Calculated properties

| Compound | Space group | Case | Functional | Remark | Result |
|---|---|---|---|---|---|
| CdMnO₂Cl | P2₁/m, no. 11 | - | r²SCAN+U | - | energy above the convex hull 80 meV atom⁻¹; ρ_calc 4.40 g/cm³ |
| HfZrO4 | Pc | Sr on Hf's site next to interstitial H, an ordered alloy | DFT-HSE06 | - | association energy (positive means attraction) for Fermi energy at mid-gap 0.48 eV; association energy (positive means attraction) for Fermi energy at the conduction band edge 0.39 eV; association energy (positive means attraction) for neutral defects 4.25 eV |
| film of Au(001) on Si₃N₄(0001) (α-silicon nitride structure) | - | - | r²SCAN+rVV10 | - | interfacial distance 1.79 Å |
| ZnC₂N₂S₂ | C2/m, no. 12 | - | DFT (LDA) | without LO-TO splitting | highest optical phonon frequency at Γ 2164 cm^-1 |